We ran r2SCAN meta-GGA on SZn (space group #156) and found that its volume of the conventional unit cell (Z = 10) is 391.4 Å³. When InO4SrV (space group #107) is calculated with CHGNet 0.3.0 (machine-learned potential), the volume of the conventional unit cell is 189.5 Å³, the number of atoms in the cell is 14 and the volume per atom is 13.53 Å³. We ran vdW-DF2 on CFeGaLa2 (space group #123) and found that its volume of the conventional unit cell (Z = 1) is 115.0 Å³. When Li2Zn (space group #160) is calculated with PBE+D4, the volume of the conventional unit cell (hexagonal axes, Z = 3) is 145.4 Å³. When SrLaGaO4 (space group Cmcm) is calculated with HSE06 hybrid DFT, the volume of the conventional unit cell is 371.6 Å³ and the number of atoms in the cell is 28. We ran DFT (PBEsol) on CaSi2Zn2 (space group #139) and found that its volume of the conventional unit cell (Z = 2) is 176.1 Å³. When Ga2Al2PAs3 (space group Cm) is calculated with DFT (PBEsol), the volume of the conventional unit cell is 354.4 Å³ and the number of atoms in the cell is 16. We ran r2SCAN meta-GGA on Ag4F5Li (space group #87) and found that its volume of the conventional unit cell (Z = 2) is 253.3 Å³. We ran r2SCAN+rVV10 on KHg(CN)2I (space group Cmcm) and found that its volume of the conventional unit cell (Z = 4) is 670.0 Å³. We ran MS-PBEl on AgAl3CaGe2La2 (space group #38) and found that its volume of the conventional unit cell is 409.6 Å³ and its number of atoms in the cell is 18. When wurtzite HgTe is calculated with PET-OMat-S+D3(BJ) (machine-learned potential), the volume of the conventional unit cell (Z = 2) is 140.7 Å³ and the volume per atom is 35.18 Å³. When Cr3N6NbTi2 (space group #156) is calculated with DFT (PBEsol), the volume of the conventional unit cell (Z = 1) is 109.2 Å³.